Compound  Symmetry  Case  Method  Remark  Result  measured
hexagonal TaWGe  P-62m  -  r²SCAN  -  mean atomic volume 15.9 A^3/atom  -
cubic Tl3TaS4  I-43m  -  r²SCAN and r²SCAN+rVV10  signs depend on the cell's orientation  electro-optic coefficient r41 0.20 pm/V  -
Ba3Al  Pnma  -  r²SCAN  -  Ba 5d partial density of states at the Fermi level per eV per Ba atom 0.29; Al 3p partial density of states at the Fermi level per eV per Al atom 0.42  -
KNaSr2Cl6  R3  +2.25% uniaxial strain along [11-20]  r²SCAN  doubtful  harmonic mean of the directional hole effective masses 1.662 m_0  -
CrVO2Br2  Pmm2  -  r²SCAN+U+rVV10  -  energy above the convex hull 43 meV/atom; density 4.60 g/cm³  -
ZrCu2  P6/mmm  -  r²SCAN  -  spectral width of the hyperbolic regime 0.00 eV; avg. Im ε_inter for λ from 800 to 2500 nm 45  -
monoclinic BaSnS2  P21/c  evaluated at temperature T = 300 K  r²SCAN+rVV10  -  percentage ratio of third-order to harmonic forces under classical thermal sampling 22; percentage contribution of four-phonon processes to the scattering of heat-carrying phonons 7; percentage of lattice thermal conductivity from wave-like tunnelling 8  -
tetragonal Mg2PbSiAs4  I-4  -  r²SCAN+rVV10  -  density 4.68 g/cm³; decomposition energy ΔEd (compound minus competing phases) 73 meV/atom; cohesive energy (E_coh) 3.29 eV atom⁻¹  -
TiS/Ge(111) interface  -  -  r²SCAN  -  interface energy E_int 0.80 J/m²  -
β-Si3N4  P63/m  Br on N's site, site 2c at 1/3 2/3 0.25  HSE06  further charges may be stable  structural relaxation energy after a defect of charge 0 captures a hole 1.13 eV; average phonon energy for hole capture in charge state 0 74 meV; classical activation energy for non-radiative capture of a hole by the defect with charge 0 0.81 eV; free-to-bound emission peak (radiative hole capture, initial q = 0) 1.92 eV; photoluminescence linewidth at 300 K for recombination of a valence-band hole with the defect in charge state 0 0.72 eV  -
orthorhombic Zr3Si2As4  Pmmn  -  r²SCAN  -  density 6.32 g/cm³; decomposition energy ΔEd (compound minus competing phases) 35 meV/atom; cohesive energy (E_coh) 5.09 eV atom⁻¹; electronic density of states at the Fermi level N(EF) 0.28 per eV per atom  -
Na2MnSnS4  C2  -  r²SCAN+rVV10  -  Mn-site μ_spin magnitude (incl. SOC) 4.19 μ_B  -
monoclinic ZnSeF  C2  -  PBEsol  -  lowest zone-centre optic mode frequency (negative when imaginary) 46.91 1/cm  -
Heusler MnCo2Sn  -  uniaxial [110] strain of +3%, laterally clamped  OFR2  -  electronic density of states near the Fermi level (within about 0.2 eV) 0.392 states/eV per atom; average electron speed at the Fermi level 4.877 10⁵ m/s; electron spin polarization in an energy window around EF 58.61 %; highest spin magnetic moment among all atomic sites 3.310 μ_B  unstrained MnCo2Sn (L2_1, Fm-3m): ordered moment = 3.6 μB (for Mn)
Fm-3m Li3Sb(110) on P-4m2 AlInP2(112) [zincblende (110)]  -  -  r²SCAN+rVV10  -  work of separation 0.963 J/m²; closest atomic contact across the interface 2.52 Å; interfacial dipole -0.231 eV  -
tetragonal Sc4HfAg  P4/mmm  -  r²SCAN  -  phonon-limited in-plane resistivity ρab at 300 K 83.53 micro-ohm cm; phonon resistivity ρph parallel to c at T = 300 K 186.8 micro-ohm cm; dimensionless electron–phonon coupling λel-ph 0.687; electron mean free path at 300 K 1.982 nm  -
orthorhombic Ca2Ga2Sn  Cmmm  -  r²SCAN  -  imaginary dielectric function ε2 (interband only) at 0.5 eV 21; imaginary dielectric function ε2 (interband only) at 0.75 eV 21; imaginary dielectric function ε2 (interband only) at 1 eV 26; imaginary dielectric function ε2 (interband only) at 1.25 eV 22; imaginary dielectric function ε2 (interband only) at 1.5 eV 16; imaginary dielectric function ε2 (interband only) at 2 eV 13  -
Ti4GaC2Bi  P-6m2  -  r²SCAN  -  elastic shear modulus 87.2 GPa; Young's modulus 215 GPa; Poisson's ratio 0.23; density 6.96 g/cm³; hydrostatic bulk modulus 134 GPa; Ranganathan–Ostoja-Starzewski anisotropy index 0.05  -
orthorhombic ScAsS3  Pnma  -  r²SCAN+rVV10  -  hydrostatic bulk modulus 24.8 GPa  -
tetragonal Li2SrZrO4  I-42m  -  r²SCAN  -  E_f -2.91 eV atom⁻¹  -
TlCeBr4  C2/c  -  r²SCAN+U  -  shortest Ce–Br distance 2.84 Å; shortest Tl–Br distance 3.27 Å  -
Y4Bi3Se  Cmmm  -  r²SCAN+rVV10  -  imaginary dielectric function ε2 (interband only) at 3 eV 12; imaginary dielectric function ε2 (interband only) at 5 eV 9.2  -
orthorhombic Ba2NiUS5  Cmc21  -  r²SCAN+rVV10  -  Ni-site μ_spin magnitude (incl. SOC) 1.24 μ_B; U-site μ_spin magnitude (incl. SOC) 1.53 μ_B  -
phenacite-type dilithium molybdate  -  (10-11) slab, outermost layer O, subsurface Li, Mo, O, Li (out of LiO) and 2 O, from the bulk band edges  r²SCAN  -  surface ionisation energy 8.36 eV  -
rhombohedral ZnAlPS  R3m  -  PET-MAD-S 1.6 (machine-learned potential)  -  G_VRH 41.79 GPa; Hill-averaged Young's modulus 106.0 GPa; C11 140.1 GPa; C12 48.17 GPa; C13 39.57 GPa; C33 152.2 GPa  -
Hf3Mn2Ni  P4/mmm  -  r²SCAN  -  mean atomic volume 15.6 A^3/atom  -
monoclinic Mg3MnO2(BO3)2  C2/m  evaluated at temperature T = 600 K  r²SCAN+U  -  lattice thermal conductivity along the a axis within a single 100 nm grain 4.2 W m⁻¹ K⁻¹; κL along b in a single 100 nm grain 12 W m⁻¹ K⁻¹; lattice thermal conductivity κL of an individual 100 nm crystallite along the c axis 7.8 W m⁻¹ K⁻¹  -
trigonal TlCeNiF6  P-31c  -  r²SCAN+U  -  energy above the convex hull 134 meV/atom; density 5.07 g/cm³  -
orthorhombic Ba2AgZn  Amm2  -  r²SCAN  -  Drude plasma frequency 3.14 eV; √⟨v_F²⟩ 4.06 ×10⁵ m/s; figure of merit ρ0λ 21.4 ×10⁻¹⁶ Ω m²; lowest plasma frequency ωp 2.51 eV; ωp,max 3.63 eV; ρ0λ along the best axis 16.2 ×10⁻¹⁶ Ω m²  -
hexagonal NaGaSi  P63/mmc  -  HSE06  -  computed lowest direct band-gap energy E_dir 0.946 eV  -
orthorhombic SrNb6O16  Amm2  -  r²SCAN  -  E(VB) − E(VB−1) 0.09 eV  -
tetragonal CsDyS4  P4/nbm  substitutional bromine on the sulfur site  r²SCAN+rVV10 with HSE06 band edges  -  unpaired-spin count for q = +1 0.00; unpaired-spin count for q = 0 1; unpaired-spin count for q = -1 0.00  -